r2SCAN+rVV10 gives C₉H₆FNO₃S (P1̄, No. 2) an energy of formation of -0.24 eV per atom.